compound & space group & system & theory & result \\
\hline
Na$_{2}$Er$_{2}$HfS$_{6}$ & C2/m & - & r2SCAN shifted to the HSE06 gap & refractive index at 589 nm (perpendicular to the ab plane) 2.27; refractive index at 589 nm (along a) 2.49; refractive index at 589 nm (along b) 2.51 \\
Zr3TcZn2 & #123 & - & r2SCAN & colour CIELAB (L*) 78; colour CIELAB (a*) 0.00; colour CIELAB (b*) 1; colour CIELAB (C*) 1 \\
K$_{2}$LaAtO$_{6}$ & Fm$\bar{3}$m & - & r2SCAN & electron density of states mass 0.91 m_e; effective density of conduction states at 300 K 2.2e+19 per cm³; distance to the next conduction band 4.38 eV; hole mass 2.6 m_e; hole density of states mass 11 m_e; effective density of valence states at 300 K 8.7e+20 per cm³ \\
C$_{10}$H$_{8}$CdCl$_{4}$N$_{2}$ & P2$_{1}$/c & - & HSE06 & calculated band gap 4.69 eV \\
Ca$_{2}$AuAl & Amm2 & - & r2SCAN & colour CIELAB (L*) 83; colour CIELAB (a*) 0.00; colour CIELAB (b*) 11; colour CIELAB (C*) 11 \\
ordered Ga$_{0.25}$Al$_{0.75}$N & Cm & Al 2p core level, reference: aluminium, in space group 225 & r2SCAN & binding energy from the valence band top 71.50 eV; binding energy shift -1.20 eV; initial state part of the shift -3.03 eV; screening part of the shift 1.83 eV \\
Cd4Se3S & Pmn21 & - & AMSET without the carriers' screening of phonons (r2SCAN's bands fitted to HSE06's, with spin-orbit coupling) & share of polar phonons in the pure crystal's scattering of holes at 600 K 95 %; ratio of the best axis's peak power factor with holes at 600 K by AMSET to the worst axis's at that doping 1.1; peak power factor with holes at 600 K by AMSET along the best axis 6.4 μW/(cm K²); conductivity with 10¹⁹ holes per cm³ at 600 K by AMSET 11 S/cm; mobility with 10¹⁹ holes per cm³ at 600 K by AMSET 7 cm²/(V s) \\
ordered Cd$_{0.75}$Mg$_{0.25}$S$_{0.75}$Se$_{0.25}$ & R3m & - & PBEsol & lowest optical phonon at the zone centre (negative if imaginary) 48.73 cm⁻¹; mean electronic relative permittivity 5.917; mean lattice thermal conductivity at 300 K 6.799 W/(m K); lattice thermal conductivity across the c axis at 300 K 6.456 W/(m K); lattice thermal conductivity along the c axis at 300 K 7.485 W/(m K); mean lattice thermal conductivity at 300 K with a single isotope of each element 6.964 W/(m K) \\